Calculated properties

According to r²SCAN, Nb3HfMg2N6 (No. 12) has a real part of the relative permittivity at 633 nm of -4.0 and an imaginary part of the dielectric function at 633 nm of 9.5.

According to WC, O on the S site (OS) in a sheet of BiSF (x_O = 25%) (remark: doubtful) has an ionisation energy of 6.92 eV.

According to r²SCAN, Zn4Cu3Ca2 (No. 69) has an average volume per atom of 16.9 Å3/atom.

According to r2SCAN+rVV10 shifted to the HSE06 gap, C2H7N7 (No. 62) has a direct optical absorption onset E_onset at 1 μm⁻¹ of 6.34 eV, a calculated offset of the absorption onset above the band gap of 0.00 eV, a direct optical absorption onset E_onset at 10 μm⁻¹ of 6.44 eV, an α_dir(589 nm) of 0.00 per μm and a η_max of an ideal 0.5 μm thick solar cell (direct transitions only) of 0.0 %.

At the r2SCAN+rVV10 level, the cubic Cu(111)/cubic Ge(111) interface, lattice match 2 shows a smallest cross-interface atomic separation of 2.37 Å and an interface dipole of -0.439 eV.

At the r²SCAN level, Ga8RhY2 (No. 123) shows a shear modulus G of 49.3 GPa, a Young's modulus (Y) of 124 GPa, a Poisson's ratio σ of 0.26, a density ρ of 6.89 g/cm³, an inverse volume compressibility of 85.8 GPa and a Ranganathan–Ostoja-Starzewski anisotropy index of 0.12.

At the r²SCAN level, TiTl2O3 (No. 62) shows a wavenumber of the highest-lying longitudinal polar phonon of 771 cm^-1.

According to the study of a defect (r2SCAN+rVV10, against HSE06's band edges), interstitial H in Be2SnSiAs4 (Pc) has a defect formation energy at mid-gap under the most favorable growth conditions of 1.83 eV.

According to r2SCAN+rVV10, PuCuKSe3 (No. 63) has an unsigned on-site spin magnetic moment (Pu, w/ SOC) of 4.06 Bohr magnetons.

At the r²SCAN level, EuIrSn2 (Cmcm) shows an ωp of 2.89 eV, a √⟨v_F²⟩ of 3.85 ×10⁵ m/s, a ρ0 × λ of 24.3 ×10⁻¹⁶ Ω m², a smallest principal plasma frequency of 2.01 eV, a max. plasma freq. of 3.80 eV and a resistivity–mean free path product along the best axis of 14.3 ×10⁻¹⁶ Ω m².

According to r²SCAN, V4C2SbAs (P-6m2) has a density of states at the Fermi level of 0.40 per eV per atom.

According to PBEsol, ScLiRb2Cl6 (No. 225) has a ΔEf of -2.10 eV per atom.